First-principles data

At the r²SCAN level, ordered HgS0.2Se0.4Te0.4 (#160) shows a unit cell volume (hexagonal axes, 30 atoms) of 934.5 Å³ and a volume per atom of 31.15 Å³.
At the r²SCAN+rVV10 level, In4Al2S9 (P63cm) shows a unit cell volume of 630.9 Å³ and a number of formula units Z of 2.
At the optB86b-vdW level, InMgRhZr (#216) shows a unit cell volume of 286.4 Å³ and a number of formula units Z of 4.
At the optB88-vdW level, AlGa2N3 (Fmm2) shows a unit cell volume (Z = 4) of 319.1 Å³.
At the PET-OMAD-S (machine-learned potential) level, ordered InP0.5Sb0.5 (#156) shows a unit cell volume (4 atoms) of 119.1 Å³.
According to GGA-PBEsol, Hf3TaC4 (Pmmm) has a unit cell volume of 94.82 Å³ and a number of atoms in the cell of 8.
At the r²SCANh level, spinel CdS4Tm2 shows a unit cell volume (56 atoms) of 1368 Å³ and a volume per atom of 24.43 Å³.
At the r²SCAN level, Cu3NiPdSc (#160) shows a unit cell volume (hexagonal axes, 18 atoms) of 237.3 Å³ and a volume per atom of 13.18 Å³.
At the r²SCAN level, La3MnN5 (#140) shows a unit cell volume (Z = 4) of 528.1 Å³.
At the r²SCAN level, Ga3GeS4 (#156) shows a unit cell volume (8 atoms) of 184.5 Å³.
According to GGA-PBEsol, alpha-manganese(III) oxide (#206) has a unit cell volume of 823.9 Å³ and a number of atoms in the cell of 80.
At the MACE-MPA-0 (machine-learned potential) level, CoPt5 (#65) shows a unit cell volume (Z = 2) of 180.4 Å³ and a volume per atom of 15.03 Å³.